First-principles data

* CuHf₂Zr (P4/mmm): r2SCAN occupation n_5d per Hf atom 3.1, centre of gravity of the occupied Hf 5d states with respect to the Fermi energy -1.85 eV, occupation n_4d per Zr atom 3.2, centre of gravity of the occupied Zr 4d states with respect to the Fermi energy -1.49 eV, occupation n_3d per Cu atom 9.6, centre of gravity of the occupied Cu 3d states with respect to the Fermi energy -3.64 eV